DFT results

cubic H2 Pr1 (space group Fm3̄m, cubic) / r2SCAN / interband ε2 (0.5 eV): 0.00 / interband ε2 (0.75 eV): 0.00 / interband ε2 (1 eV): 0.00 / interband ε2 (1.25 eV): 0.00 / interband ε2 (1.5 eV): 0.00 / interband ε2 (2 eV): 3.3
V2WMn3 (space group P4/mmm) / r2SCAN / interband ε2 (0.5 eV): 59 / interband ε2 (0.75 eV): 39 / interband ε2 (1 eV): 33 / interband ε2 (1.25 eV): 28 / interband ε2 (1.5 eV): 22 / interband ε2 (2 eV): 18
monoclinic ordered Hf₀.₅Zr₀.₅Bi₂ (space group P2/m, monoclinic) / r2SCAN+rVV10 / interband ε2 (3 eV): 18 / interband ε2 (5 eV): 8.5
rhombohedral Nb6 Sc1 Sn5 (space group R3̄m, rhombohedral) / r2SCAN / interband ε2 (3 eV): 17 / interband ε2 (5 eV): 14
orthorhombic B2 Co1 Mn2 (space group Cmmm, orthorhombic) / r2SCAN / interband ε2 (0.5 eV): 50 / interband ε2 (0.75 eV): 42 / interband ε2 (1 eV): 36 / interband ε2 (1.25 eV): 27 / interband ε2 (1.5 eV): 22 / interband ε2 (2 eV): 18
monoclinic Ca2 In1 Ir2 Zn3 (space group Cm, monoclinic) / r2SCAN / interband ε2 (0.5 eV): 72 / interband ε2 (0.75 eV): 45 / interband ε2 (1 eV): 32 / interband ε2 (1.25 eV): 25 / interband ε2 (1.5 eV): 28 / interband ε2 (2 eV): 20
orthorhombic Cu4 Ge2 Y1 (space group Cmmm, orthorhombic) / r2SCAN / interband ε2 (3 eV): 9.7 / interband ε2 (5 eV): 7.6
orthorhombic Pt1 Th3 (space group Cmcm, orthorhombic) / r2SCAN / interband ε2 (0.5 eV): 135 / interband ε2 (0.75 eV): 109 / interband ε2 (1 eV): 70 / interband ε2 (1.25 eV): 50 / interband ε2 (1.5 eV): 41 / interband ε2 (2 eV): 27